Calculated properties

PBE run on MgFe2 [#227] finished: unit cell volume = 327.4 Å³, number of formula units Z = 8
PBEsol run on Ca3PAs [#25] finished: unit cell volume = 157.5 Å³, number of formula units Z = 1
HSE06 run on SnPb2Cd2S5 [#8] finished: unit cell volume = 506.1 Å³, number of formula units Z = 2
r2SCAN+rVV10 run on TlIn3(BO3)4 [R-3c] finished: unit cell volume (hexagonal axes) = 1278 Å³, number of atoms in the cell = 120, volume per atom = 10.65 Å³
PBEsol run on LiRhF6 [#148] (remark: doubtful: two programs disagree under PBEsol) finished: unit cell volume (hexagonal axes) = 301.5 Å³, number of atoms in the cell = 24
LDA run on CsGaO2 [#227] finished: unit cell volume = 582.0 Å³, number of formula units Z = 8, volume per atom = 18.19 Å³
r2SCAN+rVV10 run on Zn3BeSe4 [#215] finished: unit cell volume (8 atoms) = 168.0 Å³
PBE run on wurtzite ZnTe [#186] finished: unit cell volume = 117.1 Å³, number of formula units Z = 2
r2SCAN run on Ba2Pt4Zn3Ga [P-4m2] finished: unit cell volume = 206.8 Å³, number of formula units Z = 1
SevenNet-l3i5 (machine-learned potential) run on TiSiC2 [#160] finished: unit cell volume (hexagonal axes, Z = 6) = 281.6 Å³
PBEsol run on CaCd3Ru2Zn6 [#160] finished: unit cell volume (hexagonal axes, Z = 3) = 585.7 Å³, volume per atom = 16.27 Å³
r2SCAN run on BaMg2Zn3 [#63] finished: unit cell volume = 569.5 Å³, number of atoms in the cell = 24, volume per atom = 23.73 Å³
r2SCAN+rVV10 run on Lu2PbC [P63/mmc] finished: unit cell volume (8 atoms) = 165.8 Å³
PBE+D3 run on InAlAsSb [#156] finished: unit cell volume (4 atoms) = 115.6 Å³
EAM (force field) run on FeCoPdNi [#10] finished: unit cell volume (4 atoms) = 49.00 Å³
PBEsol run on Na2Te5 [#12] finished: unit cell volume = 452.1 Å³, number of atoms in the cell = 14